DFT results

At the r²SCAN level, Y3GaSi3 (space group Imm2, No. 44) shows a bulk resistivity times mean free path along the axis where the product is largest of 41.7 ×10⁻¹⁶ Ω m².
At the r²SCAN level, ZrPd9Te2 (space group P4/mmm) shows a bulk resistivity times mean free path along the axis where the product is largest of 32.7 ×10⁻¹⁶ Ω m².